First-principles data

Formula; Space group; Theory; Result
Ga4InO12Sc3; C2/m; MACE-MPA-0 (machine-learned potential); "volume of the unit cell 460.9 Å³; number of atoms in the cell 40"
chalcopyrite copper aluminum diselenide; -; r2SCAN; cell volume V (Z = 4) 345.0 Å³
Cu2F7KNi; C2/c; PBE+U; "volume of the conventional unit cell (44 atoms) 594.4 Å³; volume per atom 13.51 Å³"
GaMg5; P-6m2; r2SCAN; "unit cell volume (6 atoms) 129.0 Å³; volume per atom 21.50 Å³"
F7InNa2Ni; Imma; r2SCAN; "unit cell volume 583.9 Å³; number of formula units Z 4"
Cl19LiNb6; Pmma; r2SCAN+rVV10; conventional cell volume (Z = 2) 1218 Å³
Ni3Pt4W2; C2/m; PBEsol; cell volume (18 atoms) 243.5 Å³
InS; Pnnm; SCAN+rVV10; "unit-cell volume 192.5 Å³; number of formula units Z 4"
FeITe; Pmn2_1; r2SCAN+rVV10; "volume of the conventional unit cell (6 atoms) 201.0 Å³; volume per atom 33.50 Å³"
rutile magnesium fluoride; P4_2/mnm; rSCAN; cell volume V (6 atoms) 63.92 Å³
CrF6Rb; R-3; PBEsol; volume of the unit cell (hexagonal axes, Z = 3) 371.2 Å³
Te2O5; P21; r2SCAN; "cell volume (14 atoms) 199.5 Å³; volume per atom 14.25 Å³"
TaRu3; Pm-3m; LDA; "cell volume (4 atoms) 56.01 Å³; volume per atom 14.00 Å³"
Ca4GaNbO8; P2_1/c; r2SCAN; unit-cell volume (56 atoms) 748.7 Å³
BaCuZr; P4/nmm; optB88-vdW; "unit cell volume 164.0 Å³; number of atoms in the cell 6"
Ag3CsS2; C2/m; r2SCAN; "cell volume V (24 atoms) 586.8 Å³; volume per atom 24.45 Å³"
Ta7S12; C2/m; r2SCAN+rVV10; unit cell volume (Z = 2) 704.9 Å³
geikielite (magnesium titanate); R-3; LDA; volume of the conventional unit cell (hexagonal axes, Z = 6) 297.7 Å³
ScW; P4/nmm; r2SCAN; unit cell volume (4 atoms) 79.15 Å³
In2PSb; P3m1; PET-OMat-S (machine-learned potential); "unit-cell volume 125.5 Å³; number of formula units Z 1; volume per atom 31.39 Å³"
ReSSe3W; Pmn2_1; rVV10; "unit-cell volume (12 atoms) 246.4 Å³; volume per atom 20.53 Å³"
CuMo3; P2/m; MS-PBEl; cell volume (Z = 1) 59.11 Å³
rutile NbO2; P42/mnm; RPBE; "volume of the conventional unit cell (6 atoms) 73.12 Å³; volume per atom 12.19 Å³"
AlCaIr2Nb; I-4m2; SevenNet-0 (machine-learned potential); "unit cell volume (Z = 2) 196.2 Å³; volume per atom 19.62 Å³"
vacancy-ordered double perovskite cesium tin(IV) iodide; -; r2SCAN+rVV10; "unit cell volume (36 atoms) 1576 Å³; volume per atom 43.78 Å³"
Al3Ca; Fm-3m; PET-OMAD-S (machine-learned potential); "unit-cell volume 314.6 Å³; number of atoms in the cell 16"
BiLaSbY; R3m; optB88-vdW; "conventional cell volume (hexagonal axes) 402.5 Å³; number of atoms in the cell 12"
Ni9TiYZr; R3m; r2SCAN; unit cell volume (hexagonal axes, 36 atoms) 468.1 Å³
niobium oxytrifluoride (NbOF3); Imm2; r2SCAN+rVV10; "conventional cell volume 128.1 Å³; number of formula units Z 2; volume per atom 12.81 Å³"
Ge5S4Se; I4/m; PBEsol; "unit cell volume 390.7 Å³; number of formula units Z 2"
NaBiSe2; R-3m; MACE-MPA-0 (machine-learned potential); "unit cell volume (hexagonal axes) 332.3 Å³; number of atoms in the cell 12"
strontium titanate (SrTiO3); R3m; r2SCAN; "unit cell volume (hexagonal axes) 180.1 Å³; number of atoms in the cell 15"